Simulation summary

| formula | symmetry | case | measured | theory | remark | result |
|---|---|---|---|---|---|---|
| ScZr2Rh | I4/mmm | - | - | DFT-r2SCAN | - | formation energy -0.44 eV per atom |
| TlV3O6(SeO3)2 | P63 | - | - | DFT-r2SCAN | - | distance to the next valence band 0.00 eV |
| La2Ga | Immm | - | - | DFT-r2SCAN | - | field gradient Vzz (La) 14.1 ×10²¹ V/m²; field gradient's asymmetry (La) 0.41; quadrupole coupling size (La) 70.1 MHz; highest NQR line (La) 14.8 MHz; field gradient Vzz (Ga) 5.38 ×10²¹ V/m²; field gradient's asymmetry (Ga) 0.68 |
| AgInGeSe4 | I-4 | - | - | r2SCAN+rVV10 | - | gap slope with pressure 37.7 meV/GPa; calculated gap slope with log volume -1.41 eV; calculated least direct gap slope with log volume -1.41 eV; hydrostatic bulk modulus 37.3 GPa |
| FrCu3O2 | P-3m1 | - | - | DFT-r2SCAN | - | field gradient Vzz (Fr) 0.48 ×10²¹ V/m²; field gradient's asymmetry (Fr) 0.00; field gradient Vzz (Cu) -7.43 ×10²¹ V/m²; field gradient's asymmetry (Cu) 0.01; quadrupole coupling size (Cu) 39.5 MHz; highest NQR line (Cu) 19.8 MHz |
| HfZr2Rh2PdAl3 | Amm2 | - | - | DFT-r2SCAN | - | field gradient Vzz (Hf) 13.6 ×10²¹ V/m²; field gradient's asymmetry (Hf) 0.27; quadrupole coupling size (Hf) 1110 MHz; highest NQR line (Hf) 236 MHz; field gradient Vzz (Zr) 5.13 ×10²¹ V/m²; field gradient's asymmetry (Zr) 0.46 |
| Pnnm CuSe2(101) on P42/mnm TiO2(110) | - | - | - | r2SCAN+rVV10 | - | shortest distance across 2.18 Å; interface dipole -0.17 eV |
| TaAgS2(10-10) slab | P6_3/mmc | 11.4 Å thin film | - | HISS+SOC | doubtful: it includes the strain energy of another functional's geometry | surface energy 1.14 J/m² |
| Sc2Se3 | Fddd | - | band gap = 2.13 eV | HSE12s | - | calculated smallest direct gap 1.586 eV |
| Sr4As2ClBr | P2/m | ε_biax = +2% in the (100) plane | - | HISS | - | calculated smallest direct gap 2.266 eV |
| CuScSnS3 | Cmcm | - | - | DFT-r2SCAN | - | distance to the next valence band 0.22 eV |
| La2Zn3Ga4Al | P-4m2 | - | - | DFT-r2SCAN | - | colour CIELAB (L*) 81; colour CIELAB (a*) 0.00; colour CIELAB (b*) 1; colour CIELAB (C*) 1 |